First-principles data

formula & space group & method & unit-cell volume [Å³] & number of atoms in the cell \\
\hline
tetragonal NiV$_7$ & I4/mmm, no. 139 & WC & 203.2 & 16 \\